Simulation summary

Task: estimate the GFN1-xTB (tight binding) result for B3 aluminum phosphide.
Answer: V/N 21.5 A^3/atom

Q: What does r2SCAN give for SmIn4Te5 [R-3m]?
A: The V/N is 32.6 A^3/atom.